Simulation summary

## SrRhZn in P4/nmm
r2SCAN+rVV10 results
volume of the unit cell: 130.9 Å³
number of atoms in the cell: 6